DFT results

When KCdGe (potassium cadmium germanide) in P2₁/c is calculated with r²SCAN, the bulk modulus is 28 GPa.

We ran r²SCAN on the Sc-Pd-Al compound ScPd₅Al₄ in P4/mmm and found that its bulk modulus is 155 GPa.